Calculations on shandite Co₃In₂S₂ with DFT (r2SCAN) yield a vibrational free energy at 50 K of 38 meV atom⁻¹, a vibrational free energy at 100 K of 35 meV atom⁻¹, a vibrational free energy at 200 K of 18 meV atom⁻¹, a vibrational free energy at 298 K of -9 meV atom⁻¹, a vibrational free energy at 600 K of -133 meV atom⁻¹ and a vibrational free energy at 1000 K of -356 meV atom⁻¹. Calculations on Mg4P6N12S (I-43m) (at 300 K) with DFT (r2SCAN) yield a median group velocity of heat-carrying phonons of 4.7 km s⁻¹. With DFT (r2SCAN), we obtain for monoclinic Mg₂NbN₃ (No. 12) (remark: has imaginary modes) an electronic dielectric constant of 8.35, an optical refractive index of 2.89, a n_max − n_min of 0.454, a R (below E_g) of 0.236, an electronic polarizability volume of 10.6 Å³ per formula unit and a highest LO frequency of the IR-active modes of 716 cm⁻¹. Calculations on monoclinic C₉H₆O₃OsTe (No. 14) with r2SCAN+rVV10 yield a first-neighbor distance r(H–C) of 1.08 Å, a first-neighbor distance r(C–O) of 1.14 Å, a shortest C–C distance of 1.39 Å, a first-neighbor distance r(Os–H) of 1.67 Å and a first-neighbor distance r(C–Te) of 2.14 Å. Calculations on rhombohedral La₂SnTe (No. 166) with r2SCAN+rVV10 yield a V_zz(Te) of -3.44 ×10²¹ V/m² and an EFG asymmetry (Te) of 0.00. Calculations on tetragonal Co₂PtSi₂ (No. 127) with DFT (r2SCAN) yield a Co 3d orbital occupancy per atom of 8.1, a Co 3d-band center vs. E_F (occupied states) of -2.07 eV, a Pt 5d orbital occupancy per atom of 9.0, a Pt 5d-band center vs. E_F (occupied states) of -4.08 eV, a Si 3p orbital occupancy per atom of 2.9 and a Si 3p-band center vs. E_F (occupied states) of -5.32 eV. Calculations on orthorhombic LaScO₃ (No. 74) with r2SCAN+rVV10 yield a density ρ of 5.84 g/cm^3 and an atomization energy per atom of 7.28 eV per atom. In experiments on LaScO3 (perovskite, Pnma), the density is 5.786 g/cm³ (from unit-cell volume). Calculations on monoclinic Ca₂NbN₃ (No. 15) with DFT-PBEsol yield a lowest optical phonon frequency at Γ (imaginary shown as negative) of 82.63 cm⁻¹, an orientationally averaged electronic relative permittivity ε_r,∞ of 6.902 and a long-wavelength refractive index n_∞ averaged over polarisation directions of 2.627. Calculations on a Mg interstitial defect in beta-Si₃N₄ with hybrid DFT (HSE06) (remark: further charges may be stable) yield a double donor level (2+/+) above E_v of 4.17 eV, a double donor level (2+/+) below E_c of 1.60 eV, a donor level (+/0) above E_v of 4.75 eV and a donor level (+/0) below E_c of 1.01 eV. Calculations on antimony dissolved at low concentration in tetragonal Ta₂Si (No. 140) with DFT (r2SCAN) (remark: it replaces Si; with a chemical potential of -1.64 eV for the replaced atom) yield an enthalpy of solution from the pure element of 1.54 eV. Calculations on I4/mmm In(110) on P42/mnm SnO2(100), fit 4 with r2SCAN+rVV10 (remark: this method failed a lab check: work of separation) yield a separation work of 1.02 J/m^2. Calculations on orthorhombic Ba(SCN)Cl·H₂O (No. 62) with r2SCAN+rVV10 yield a root-mean-square displacement of Cl along one axis at 298 K of 0.131 Å. With r2SCAN+rVV10, we obtain for NaAg5Cl8 (I-4) an average Bader volume per Na atom of 8.9 Å^3, an average Bader volume per Ag atom of 17.9 Å^3 and an average Bader volume per Cl atom of 24.9 Å^3. With r2SCAN+rVV10 with HSE06 band edges, we obtain for the tetragonal PbClF(001)/tetragonal SnO₂(110) heterointerface a valence band step from the substrate to the film of 0.581 eV and a conduction band step from the substrate to the film of 2.02 eV. With DFT (r2SCAN), we obtain for monoclinic Pd₇Sn₃ (No. 12) a Fermi-level density of states of 0.45 per eV per atom. Calculations on a Tm atom occupying an Au lattice site in orthorhombic K₂AuP (No. 63) with r2SCAN+rVV10 with HSE06 band edges (remark: 4f levels left out) yield a double donor level (2+/+) above E_v of 0.14 eV, a double donor level (2+/+) below E_c of 1.34 eV, a donor level (+/0) above E_v of 0.84 eV and a donor level (+/0) below E_c of 0.65 eV. With DFT (r2SCAN), we obtain for tetragonal Hf₂Hg (No. 139) a density ρ of 14.35 g/cm^3, an energy relative to the most stable decomposition products of -37 meV atom⁻¹, an atomization energy per atom of 4.56 eV per atom and a D(E_F) of 0.70 per eV per atom. With DFT (r2SCAN), we obtain for hexagonal La₅Al₅Sn (No. 187) a volume-normalized absorption cross section of a small nanosphere in water (400–700 nm) of 13 μm²/μm³ and a volume-normalized absorption cross section of a small nanosphere in water (700–1350 nm) of 4.3 μm²/μm³. Calculations on tetragonal In₂AlNAs₂ (No. 119) (+0.5% biaxial strain in the (001) plane) with Hartree-Fock yield a calculated lowest direct band-gap energy E_dir of 5.594 eV. With hybrid DFT (HSE06), we obtain for monoclinic Cs₃In₃(PO₄)₄ (No. 15) a calculated bandgap of 5.19 eV. With DFT (r2SCAN), we obtain for Sc5Bi4Se (I4/mmm) a (1/ρ)(dρ/dT) at room temperature of 0.35 % per K, an electrical resistivity at 77 K of 12 μΩ cm, a resistivity of a 8 nm nanowire along the most favorable of the three axes at room temperature of 92 μΩ cm, a current-weighted electron mean free path at room temperature of 8.2 nm, a Drude lifetime τ_D at room temperature of 12 fs and a Wiedemann–Franz estimate of κ_e at room temperature of 12 W/(m·K). Calculations on orthorhombic Na₃Ba₂SrBiSb₂ (No. 38) with r2SCAN+rVV10 yield a V/N of 34.2 Å3/atom. With r2SCAN+rVV10, we obtain for orthorhombic La₄CoBiSb (No. 38) (+1.5% uniaxial strain along [100]) a V/N of 30.0 Å3/atom. With r2SCAN+U, we obtain for Ba4MnTaO8 (Cmmm) a hole effective mass along a of 0.51 m₀ and a m_h* (∥ c) of 0.51 m₀.